DFT results

- TiSe2O7 (P3): r²SCAN+rVV10 magnetic moment 0.00 μB/atom
- AuCa3(100) slab (Pnma), 7.8 Å film: DFT-PBE surface energy 0.71 J/m2